[PET-MAD-S 1.6 (machine-learned potential)] ordered AgGa0.5In0.5O2 (P-3m1): single-crystal elastic constant C44 = 9.42 GPa, Hill-averaged Poisson ratio = 0.386
[r2SCAN with HSE06 band edges] InLi4AsO6 (C2), In on the As site (In_As): emission FWHM at 300 K for electron capture in charge state -1 = 0.73 eV
[DFT-r2SCAN] CoNi3Si8 (Pm-3m), (110) surface, ending in Ni2Si4 over CoNiSi4 and, on the other side, ending in CoNiSi4 over Ni2Si4: avg. surface energy γs = 1.51 J/m^2, average of the principal surface stresses (mean of both faces, tension positive) = 3.7 N/m
[HSE06 + SOC] zinc blende CdS, holes in the valence band: thermopower at 600 K for a doping level of 1e+18 cm⁻³ = 684 μV/K, thermopower at 600 K for a doping level of 1e+19 cm⁻³ = 486 μV/K, thermopower at 600 K for a doping level of 1e+20 cm⁻³ = 292 μV/K, thermopower at 600 K for a doping level of 1e+21 cm⁻³ = 122 μV/K